With r2SCAN with the gap of HSE06, with independent particles, we obtain for YBi5Ti3MoO18 (P1) a thin-film extinction coefficient (k) at λ = 633 nm of 0.00 and a film n at 633 nm of 2.47.